Simulation summary

* TiMnCoPt [Pmmm]: r²SCAN energy above the convex hull 52 meV atom⁻¹, atomization energy per atom 5.16 eV per atom, electronic DOS g(EF) 0.51 per eV per atom, γ_bare 4.76 mJ/(mol K²), density ρ 10.64 g/cm^3, SOC-corrected formation energy -0.576 eV per atom
* Mn2AlSi [P4/mmm]: PBEsol+DMFT Sommerfeld coefficient 31.348 mJ/(mol K²)
* Ba2CaPd3O6 [Fmmm]: r²SCAN isochoric heat capacity CV at T = 50 K 61 J/(mol K), isochoric heat capacity CV at T = 100 K 124 J/(mol K), isochoric heat capacity CV at T = 200 K 208 J/(mol K), isochoric heat capacity CV at T = 298 K 248 J/(mol K), isochoric heat capacity CV at T = 600 K 284 J/(mol K), isochoric heat capacity CV at T = 1000 K 294 J/(mol K)
* a-Zr–Sr–O (23.4 at.% Zr, 14.9 at.% Sr and 61.7 at.% O): r2SCAN+rVV10 (remark: a learned potential made the glass) S_vib(300 K) 2.67 k_B per atom, phonon zero-point energy 60.4 meV atom⁻¹
* MgScCrS4 [Imma]: r²SCAN vibrational contribution to the entropy at 50 K 9.8 J/(mol K), vibrational contribution to the entropy at 100 K 42.0 J/(mol K), vibrational contribution to the entropy at 200 K 115.5 J/(mol K), vibrational contribution to the entropy at 298 K 173.6 J/(mol K), vibrational contribution to the entropy at 600 K 287.7 J/(mol K), vibrational contribution to the entropy at 1000 K 375.2 J/(mol K)
* WC-type MoN [P-6m2]: PBEsol+DMFT Sommerfeld coefficient 3.028 mJ/(mol K²)
* TaNb3Ga2B2 [P3m1]: r²SCAN energy above the convex hull 116 meV atom⁻¹, atomization energy per atom 6.20 eV per atom, electronic DOS g(EF) 0.23 per eV per atom, γ_bare 4.40 mJ/(mol K²), density ρ 8.56 g/cm^3, SOC-corrected formation energy -0.540 eV per atom
* La4SeBr5 [C2/m]: r2SCAN+rVV10 energy above the convex hull 27 meV atom⁻¹, atomization energy per atom 4.70 eV per atom, electronic DOS g(EF) 0.26 per eV per atom, γ_bare 6.0 mJ/(mol K²), density ρ 5.30 g/cm^3
* La3Te2S [P-3m1]: r2SCAN+rVV10 energy above the convex hull 22 meV atom⁻¹, atomization energy per atom 5.49 eV per atom, electronic DOS g(EF) 0.66 per eV per atom, γ_bare 9.30 mJ/(mol K²), density ρ 6.34 g/cm^3, SOC-corrected formation energy -2.024 eV per atom
* CaMgPt2 [Pmmm]: r²SCAN energy above the convex hull 93 meV atom⁻¹, atomization energy per atom 4.65 eV per atom, electronic DOS g(EF) 0.24 per eV per atom, γ_bare 2.28 mJ/(mol K²), density ρ 10.47 g/cm^3, SOC-corrected formation energy -0.812 eV per atom
* Hf4Ga3 [P6/mmm]: r²SCAN energy above the convex hull 57 meV atom⁻¹, atomization energy per atom 5.35 eV per atom, electronic DOS g(EF) 0.28 per eV per atom, γ_bare 4.55 mJ/(mol K²), density ρ 11.87 g/cm^3, SOC-corrected formation energy -0.494 eV per atom
* CuMgScSe3 [Cmcm]: r²SCAN isochoric heat capacity CV at T = 50 K 54.0 J/(mol K), isochoric heat capacity CV at T = 100 K 105.6 J/(mol K), isochoric heat capacity CV at T = 200 K 135.6 J/(mol K), isochoric heat capacity CV at T = 298 K 142.8 J/(mol K), isochoric heat capacity CV at T = 600 K 148.2 J/(mol K), isochoric heat capacity CV at T = 1000 K 148.8 J/(mol K)